According to optB88-vdW, trigonal In3P2As [P-3m1] (-0.5% uniaxial strain parallel to [0001]) has a D(E) averaged from about 0.2 eV below to about 0.2 eV above EF of 0.513 states/eV per atom.